Simulation summary

| formula | symmetry | method | remark | result |
|---|---|---|---|---|
| rhombohedral Hg2Mg3SSe4 | R3m, rhombohedral | HSE | - | volume of the unit cell (hexagonal axes) 804.9 Å³; number of atoms in the cell 30 |
| tetragonal SrCuPbO4 | I4mm, tetragonal | GGA-PBEsol | - | unit cell volume 177.7 Å³; number of atoms in the cell 14 |
| hexagonal ZrN | P-62m, hexagonal | GGA-PBEsol | - | conventional cell volume (6 atoms) 77.42 Å³ |
| monoclinic Cu4Zr2Se3S3 | Cm, monoclinic | r2SCAN+D3(BJ) | - | cell volume V (24 atoms) 469.1 Å³ |
| cubic Be3ZnSe4 | P-43m, cubic | AM05 | - | unit-cell volume (Z = 1) 146.9 Å³ |
| NbIr2Al | Fm-3m | MS1 | - | unit cell volume (16 atoms) 241.0 Å³; volume per atom 15.06 Å³ |
| Pb2InNbO6 | P4/mmm | PET-MAD-S 1.6 (machine-learned potential) | - | unit cell volume 138.5 Å³; number of formula units Z 1; volume per atom 13.85 Å³ |
| cubic Ge3N4 | I-43d, cubic | MACE-MPA-0+D3(BJ) (machine-learned potential) | - | unit-cell volume 323.8 Å³; number of formula units Z 4 |
| monoclinic Ag2Sc2USe6 | C2/m, monoclinic | r2SCAN+rVV10 | - | cell volume V 537.7 Å³; number of formula units Z 2; volume per atom 24.44 Å³ |
| triclinic PbTcI2Cl4 | P-1, triclinic | r2SCAN+rVV10 | - | unit-cell volume (8 atoms) 239.4 Å³ |
| Ta2VC | P63/mmc | PET-OMat-S (machine-learned potential) | - | volume of the conventional unit cell 114.7 Å³; number of formula units Z 2 |
| Li6OTe2 | Fm-3m | LAK | doubtful: the cell isn't fully relaxed | unit cell volume (36 atoms) 642.0 Å³ |
| orthorhombic Hf2TiN | Immm, orthorhombic | r²SCAN | - | volume of the unit cell 129.8 Å³; number of atoms in the cell 8; volume per atom 16.22 Å³ |
| orthorhombic KCu3F9 | Amm2, orthorhombic | r²SCAN | - | cell volume (26 atoms) 345.5 Å³ |
| tetragonal HgSnSTe | P4/mmm, tetragonal | r²SCAN | - | volume of the unit cell (4 atoms) 107.1 Å³ |
| tetragonal Ni2CuGa4 | P4/mmm, tetragonal | r²SCAN | - | cell volume (7 atoms) 93.73 Å³ |